[HSE06] AuGaTe2 in P1: calculated smallest direct gap = 1.52 eV, calculated electronic band gap Eg with SOC included = 0.88 eV, calculated minimum vertical band gap in the presence of SOC = 1.37 eV